Calculated properties

- Cu2Pt7Y3 (space group R-3m, rhombohedral): r2SCAN compression modulus 176 GPa
- In2Ni2CoSc5 (space group P4/mbm, tetragonal): r2SCAN unsigned quadrupole coupling constant (QCC) of Ni 14.3 MHz, highest NQR transition frequency for Ni 7.86 MHz, Vzz(In) -5.10 ×10²¹ V/m², ηQ(In) 0.62, unsigned quadrupole coupling constant (QCC) of In 95.2 MHz, highest NQR transition frequency for In 15.4 MHz
- GaInSc2N4 (space group R-3m, rhombohedral): HSE06 theoretical bandgap energy 2.88 eV
- IrAlMgNaO6 (space group R3, rhombohedral): r2SCAN+rVV10 heat of formation -1.99 eV atom⁻¹
- Cu2UP2 (space group P-3m1, trigonal): r2SCAN interband imaginary permittivity ε″ at 3 eV 12, interband imaginary permittivity ε″ at 5 eV 10
- bixbyite In2O3 (space group Ia-3), Si on In's site next to a vacancy of In: PBE0 (remark: the host may rearrange around Si_In–v_In(+1)) trap level Et − Ev (+/2−) 2.31 eV
- UFeSi (space group Pnma): r2SCAN uranium site moment 2.00 μB, iron site moment -2.05 μB
- Cu2Ti3Zr (space group P4mm, tetragonal), (100) surface, outermost layer half a plane of Ti2Cu, subsurface ZrTiCu: r2SCAN directionally averaged tensile surface stress 2.4 N/m